First-principles data

r²SCAN+rVV10 predicts that Ca₅Te₃ (I4/mmm) (remark: the magnetic order is undecided) has a net magnetic moment of 0.1 μB/formula unit.
DFT (r2SCAN) gives MnNi₄ (Cmmm) a net magnetic moment of 6.28 μB/formula unit.
r²SCAN+U+rVV10 predicts that Cs₂LiMoCl₆ (R3̄) has a net magnetic moment of 0.00 μB/formula unit.
vdW-DF3-opt2 gives HgAl₂S₂ (R3̄m) a total spin moment per formula unit of 0.00 μB.
WC gives CsMnVCl6 (P312) (remark: another spin order may be lower) a total magnetic moment of 7.00 μB per formula unit.
PBEsol+SOC gives Mn₂FeGa (P4/mmm) (remark: other calculations of this phase find no net moment) a magnetic moment of 5.59 μB per formula unit.
DFT (PBEsol) gives Zr₆PbBi (Pm3̄) a net moment per formula unit of 0.00 μB.
DFT (PBE) predicts that YPtSn (P6̄2m) has a magnetic moment of 0.00 μB per formula unit.
DFT (r2SCAN) predicts that MgCr2O4 (Fd-3m) (remark: in its own antiferromagnetic order) has a magnetic moment per formula unit of 0.00 μB.
hybrid DFT (HSE06) predicts that LiFePb₂O₆ (R3) (remark: another spin order may be lower) has a magnetic moment of 5.0 μB per formula unit.
r²SCAN+rVV10 gives CrTeBr (P1̄) (remark: another spin order may be lower) a net magnetic moment of 3.0 μB/formula unit.
DFT (r2SCAN) predicts that Y₂Si₄N₇ (P1) has a magnetic moment per formula unit of 0.00 μB.
DFT (r2SCAN) gives Zn₃MoO₅ (P1) (remark: the magnetic order is undecided) a total spin moment per formula unit of 0.24 μB.
r²SCAN+U predicts that Ni₃Mo₂O₈(TeO₃) (C2/m) has a total magnetic moment per formula unit of 0.00 μ_B.
r²SCAN+D3 gives BaN₂ (I4/mmm) a magnetic moment of 0.00 μB/formula unit.
DFT (r2SCAN) predicts that Hf₄Co₃Ir (R3̄m) has a magnetic moment of 3.77 μB per formula unit.